First-principles data

r2SCAN+rVV10 predicts that Y5Rh2Te2 (Cmce) has a principal EFG component Vzz at the Rh site of 5.10 ×10²¹ V/m², an electric field gradient asymmetry η at the rhodium nucleus of 0.32, a principal EFG component Vzz at the Te site of 5.66 ×10²¹ V/m² and an electric field gradient asymmetry η at the tellurium nucleus of 0.59. r2SCAN+rVV10 predicts that PtSr2P (P21/m, monoclinic) has a bare Drude plasma energy of 2.36 eV, an unscreened plasma energy (minimum over polarisation directions) of 1.41 eV, an energy of the lowest-lying plasmon of 12.38 eV, an αs (opaque sample) of 63 %, a VLT (10 nm film) of 34 % and a hyperbolic window width of 0.00 eV. r2SCAN+rVV10 predicts that C12H21NO (P21, monoclinic) has a single-crystal elastic constant C46 of 1.2 GPa. r2SCAN predicts that Cr8GaCu3Se16 (R3m, rhombohedral) (remark: metallic, and in good metals electrons carry most of the heat) has a bulk/shear modulus ratio of 2.51, a compressional wave velocity of 4.63 km/s, a shear wave velocity of 2.37 km/s, an average speed of sound of 2.65 km/s, a characteristic Debye temperature Θ of 289 K and a theoretical minimum κL of 0.70 W m⁻¹ K⁻¹. r2SCAN+rVV10 shifted to the HSE06 gap predicts that NbRb2I4Br2 (C2/m, monoclinic) has a refractive index along the b axis at 589 nm of 2.28, a refractive index at 589 nm at 7° to the c axis of 2.32 and a refractive index n for 589 nm light polarised nearly normal to the b–c plane of 2.41. r2SCAN predicts that AuRhGe2 (R-3m, rhombohedral) has a number of 4d electrons per rhodium atom in filled states of 8.4, a Rh 4d-band center vs. EF (occupied states) of -3.32 eV, a number of 5d electrons per gold atom in filled states of 9.6, an Au 5d-band center vs. EF (occupied states) of -4.43 eV, a number of 4s electrons per germanium atom in filled states of 1.5 and a Ge 4s-band center vs. EF (occupied states) of -8.77 eV. r2SCAN+rVV10 predicts that melt-quenched amorphous Te56Ge33In11 (remark: a learned potential made the glass) has a ρ of 5.605 g/cm³, an E-modulus of 28.653 GPa, an average coordination number of 3.035, a mean bond length of 2.764 Å and a ΔE_form of -0.042 eV atom⁻¹. HSE06 + SOC predicts that holes in triclinic Mo2Ag2O7 has a thermopower at 900 K for a doping level of 1e+18 cm⁻³ of 804 uV/K, a thermopower at 900 K for a doping level of 1e+19 cm⁻³ of 605 uV/K, a thermopower at 900 K for a doping level of 1e+20 cm⁻³ of 407 uV/K and a thermopower at 900 K for a doping level of 1e+21 cm⁻³ of 214 uV/K. r2SCAN predicts that the (21-30) surface of Zr2V3Al (P63/mmc) has a surface formation energy of 1.95 J/m². r2SCAN gives In3ZrY12 (P4/mmm, tetragonal) a mean Bader atomic volume of yttrium of 24.0 Å^3, a mean Bader atomic volume of zirconium of 47.6 Å^3 and a mean Bader atomic volume of indium of 44.5 Å^3. r2SCAN+U gives Tl2Co(SO4)2·6H2O (P21/c, monoclinic) an E_hull of 0.0 meV atom⁻¹, a mass density of 3.78 g/cm³ and a formation enthalpy with spin-orbit coupling of -1.270 eV atom⁻¹. PBEsol gives ordered In0.25Al0.75P0.75As0.25 (Pmm2, orthorhombic) (external pressure of 3 GPa) a frequency of the lowest Γ-point optical mode (negative values denote imaginary frequencies) of 67.36 cm⁻¹, an orientationally averaged electronic relative permittivity εr,∞ of 9.070 and a polarization-averaged long-wavelength refractive index of 3.012.